Simulation summary

When RaNiO2 (Cmcm) is calculated with HSE06, the calculated bandgap is 2.67 eV.